First-principles data

formula	space group	method	result
I4mm Pb2ZrTiO6(110) [perovskite (100)] on Pnma CsPbBr3(010)	-	r²SCAN+rVV10	W_sep 0.951 J/m²; minimum interfacial distance 2.59 Å; interface dipole barrier -1.20 eV
P-4m2 Si3Ge(210) [diamond structure (310)] on C2/c CaAl4O7(100)	-	r²SCAN+rVV10	W_sep 1.41 J/m²; minimum interfacial distance 1.69 Å; interface dipole barrier 1.78 eV
Al₂NP	P3m1	PBEsol	minimum optical phonon frequency ω_min at the Γ point (imaginary modes negative) 62.32 cm^-1
Al₄BaCaO₈	Imm2	r2SCAN	max. EO coefficient rij 1.01 pm/V; maximum electro-optic figure of merit n³r 4.96 pm/V; maximum electro-optic figure of merit n³r/ε (ε along the field) 0.48 pm/V
Ca₅Ge₂P	Pbam	r2SCAN	N(EF) 0.14 per eV per atom
Ag2MnCr2Se6	C2/m	r²SCAN shifted to the HSE06 gap	calculated E_onset − Eg 0.30 eV; direct absorption onset at α = 10 μm⁻¹ 0.98 eV; direct absorption coefficient at 589 nm 35 per μm; ideal solar cell efficiency for a 0.5 μm thick absorber with direct absorption only 3.7 %
Hf₂O₆PbSr	Pmn2₁	r2SCAN	electronic part of the relative permittivity at the r²SCAN level 4.87
CaMn₂O₉P₂	Pnma	r²SCAN+U	ΔEf -2.58 eV atom⁻¹